Computed values

HSE06 predicts that interstitial Cl at the Ti(0001)/4H-SiC(0001) interface (3.05 x 10^14 cm^-2) (remark: the contact is strongly strained; a lone dopant may differ; an idealized interface; the same calculation in r2SCAN failed its lab check on Si and Ge) has an interstitial impurity energy in bulk 4H-SiC relative to the main interface site of 10.16 eV, a relative energy of the interface interstitial (main interface site as zero) of 0.00 eV and an energy of an interstitial in bulk Ti relative to the main interface site of 0.25 eV.